formula & symmetry & system & functional & ΔE$_{sub}$ [eV] \\
\hline
Fe$_{3}$IrSi$_{4}$ & #146 & silicon-site aluminum (Al$_{\mathrm{Si}}$) (next to 6 Fe, 1 Ir and 6 Si), substitution level 1/16 & MACE-MPA-0 (machine-learned potential) & 0.09 \\